DFT results

KLaTi2Se6 in P4/mmm was studied in PET-OMat-S (machine-learned potential), where its conventional cell volume (Z = 1) equals 254.7 Å³.

rhenium hexachloride in R3̄, #148 was studied in LDA (remark: doubtful), where its unit cell volume (hexagonal axes) equals 446.7 Å³ and its number of atoms in the cell equals 21.